Ni$_3$Ir$_3$Fe$_3$V$_2$Nb [#2] by PBEsol+DMFT => Sommerfeld parameter γ 65.17 mJ/(mol K²)
Hf5MnZn4 [P4/mmm] by r2SCAN meta-GGA => energy above the ground-state hull 19 meV atom⁻¹, cohesive energy 4.31 eV/atom, electronic DOS g(E$_F$) 0.32 per eV per atom, bare Sommerfeld coefficient 7.4 mJ/(mol K²), ρ 11.63 g/cc, formation energy with SOC -0.216 eV/atom
Cu-Au-Sn compound Cu$_6$AuSn [#187] by r2SCAN meta-GGA => energy above the ground-state hull 32 meV atom⁻¹, cohesive energy 3.76 eV/atom, electronic DOS g(E$_F$) 0.31 per eV per atom, bare Sommerfeld coefficient 5.84 mJ/(mol K²), ρ 10.73 g/cc, formation energy with SOC -0.005 eV/atom
Ba-Cu-Ga compound Ba$_3$Cu$_4$Ga$_2$ [#12] by r2SCAN meta-GGA => energy above the ground-state hull 39 meV atom⁻¹, cohesive energy 3.24 eV/atom, electronic DOS g(E$_F$) 0.60 per eV per atom, bare Sommerfeld coefficient 12.78 mJ/(mol K²), ρ 5.84 g/cc
Ni-Rh-Cu compound NiRhCu$_6$ [#123] by r2SCAN meta-GGA => energy above the ground-state hull 43 meV atom⁻¹, cohesive energy 4.14 eV/atom, electronic DOS g(E$_F$) 0.69 per eV per atom, bare Sommerfeld coefficient 13.04 mJ/(mol K²), ρ 9.68 g/cc
Ba$_2$Nb$_5$O$_9$ (barium niobium oxide) [#123] by r2SCAN meta-GGA => energy above the ground-state hull 0.0 meV atom⁻¹, cohesive energy 6.68 eV/atom, electronic DOS g(E$_F$) 0.14 per eV per atom, bare Sommerfeld coefficient 5.4 mJ/(mol K²), ρ 6.86 g/cc
CoSe [F-43m] by r2SCAN, quasi-harmonic to first order, at constant pressure, with the electrons' part, if any => heat capacity at constant pressure at 300 K (r2SCAN) 46.8 J/(mol K)
SrMgSi (strontium magnesium silicide) [#62] by r2SCAN meta-GGA => wavenumber of the lowest-lying optical phonon at the Brillouin zone centre (negative if imaginary) 87.85 cm-1, mean linear thermal expansivity at 300 K 15.35 ppm/K, Grüneisen γ(300 K) 1.361, C$_p$ at 300 K 71.19 J/(mol K), entropy at 298.15 K 95.01 J/(mol K)
Ba$_2$Pt$_8$As (barium platinum arsenide) [#38] by r2SCAN meta-GGA => energy above the ground-state hull 0.0 meV atom⁻¹, cohesive energy 5.44 eV/atom, electronic DOS g(E$_F$) 0.46 per eV per atom, bare Sommerfeld coefficient 12.0 mJ/(mol K²), ρ 14.54 g/cc, formation energy with SOC -0.633 eV/atom
ThP$_2$S$_6$ [#84] by r2SCAN+rVV10 => phonon contribution to the entropy (T = 50 K) 34.2 J/(mol K), phonon contribution to the entropy (T = 100 K) 87.3 J/(mol K), phonon contribution to the entropy (T = 200 K) 180.9 J/(mol K), phonon contribution to the entropy (T = 298 K) 252.0 J/(mol K), phonon contribution to the entropy (T = 600 K) 394.2 J/(mol K), phonon contribution to the entropy (T = 1000 K) 505.8 J/(mol K)
Bi$_2$In$_3$S$_7$ (bismuth indium sulfide) [#36] by r2SCAN+rVV10 => molar heat capacity at constant volume at 50 K 112 J/(mol K), molar heat capacity at constant volume at 100 K 200 J/(mol K), molar heat capacity at constant volume at 200 K 265 J/(mol K), molar heat capacity at constant volume at 298 K 283 J/(mol K), molar heat capacity at constant volume at 600 K 295 J/(mol K), molar heat capacity at constant volume at 1000 K 298 J/(mol K)
ZnMnFe$_4$O$_8$ (zinc manganese iron oxide) [#216] by r2SCAN+U => phonon contribution to the entropy (T = 50 K) 10 J/(mol K), phonon contribution to the entropy (T = 100 K) 50 J/(mol K), phonon contribution to the entropy (T = 200 K) 157 J/(mol K), phonon contribution to the entropy (T = 298 K) 255 J/(mol K), phonon contribution to the entropy (T = 600 K) 468 J/(mol K), phonon contribution to the entropy (T = 1000 K) 638 J/(mol K)
V5Cr4Ir [P4/mmm] by r2SCAN meta-GGA => energy above the ground-state hull 102 meV atom⁻¹, cohesive energy 4.58 eV/atom, electronic DOS g(E$_F$) 0.64 per eV per atom, bare Sommerfeld coefficient 15.1 mJ/(mol K²), ρ 8.47 g/cc, formation energy with SOC -0.135 eV/atom
Pd13Zn3 [Amm2] by r2SCAN meta-GGA => energy above the ground-state hull 15 meV atom⁻¹, cohesive energy 3.87 eV/atom, electronic DOS g(E$_F$) 0.94 per eV per atom, bare Sommerfeld coefficient 35.4 mJ/(mol K²), ρ 11.21 g/cc
Ba-Pd-Au compound Ba$_8$PdAu$_2$ [#12] by r2SCAN meta-GGA => energy above the ground-state hull 23 meV atom⁻¹, cohesive energy 2.89 eV/atom, electronic DOS g(E$_F$) 0.98 per eV per atom, bare Sommerfeld coefficient 25.5 mJ/(mol K²), ρ 4.92 g/cc, formation energy with SOC -0.417 eV/atom
VSi$_4$ (vanadium silicide) [#229] by PBEsol+DMFT => Sommerfeld parameter γ 6.420 mJ/(mol K²)